Computed values

With r2SCAN+rVV10, we obtain for Sn(SO$_4$)$_2$·2H$_2$O (#14) a mean Bader basin volume V$_{Bader}$ of Sn of 9.7 Å3, a mean Bader basin volume V$_{Bader}$ of H of 1.3 Å3, a mean Bader basin volume V$_{Bader}$ of S of 3.5 Å3 and a mean Bader basin volume V$_{Bader}$ of O of 15.7 Å3.